compound  space group  method  mean Bader basin volume V_Bader of Nd [Å^3]  mean Bader basin volume V_Bader of Mg [Å^3]  mean Bader basin volume V_Bader of Ga [Å^3]
NdMgGa  P-62m  DFT-r2SCAN  23.7  9.0  40.0